hexagonal delafossite AgFeO2, temperature: 300 K
functional: r2SCAN+U
lattice thermal conductivity κ_L of an individual 100 nm crystallite along the a axis: 12 W/mK
lattice contribution to the thermal conductivity along b within one grain of size 100 nm: 12 W/mK
phonon thermal conductivity in the c direction inside one 100 nm grain: 14 W/mK

tetragonal HfTi2Pd4Sb4 (#121), temperature: 600 K
functional: DFT-r2SCAN
lattice thermal conductivity κ_L of an individual 100 nm crystallite along the a axis: 2.5 W/mK
lattice contribution to the thermal conductivity along b within one grain of size 100 nm: 2.5 W/mK
phonon thermal conductivity in the c direction inside one 100 nm grain: 2.4 W/mK